At the r²SCAN+SOC level, p-type carriers in CaAgAs (P-62m) (remark: The undoped crystal's own electrons and holes change the coefficient by 10 μV/K or more up to 10¹⁸ per cm³ at 300 K, up to 10¹⁹ at 600 K and up to 10¹⁹ at 900 K, and the second set's often at heavier doping and lower temperature too. Those values hang on the gap, and on giving electrons and holes the same relaxation time. r2SCAN usually makes a gap too narrow. HSE06 gives these bands a gap of 0.07 eV) shows a maximum S²σ/τ at 300 K of 4.0 ×10¹⁰ W/(m K² s), a maximum S²σ/τ at 600 K of 7.1 ×10¹⁰ W/(m K² s) and a maximum S²σ/τ at 900 K of 11 ×10¹⁰ W/(m K² s).

According to r2SCAN, a random alloy of AgGa0.633In0.367O2 (R-3m) has a cell volume per atom of 12.9 Å^3/atom.

According to LDA, a (103)-oriented surface of ordered SnSb0.5As1.5 (Immm) has a γ_surf of 0.48 J/m2.

According to HSE06, YHfIrZn (F-43m) (remark: without LO-TO splitting) has a top zone-centre optical mode of 197 cm⁻¹.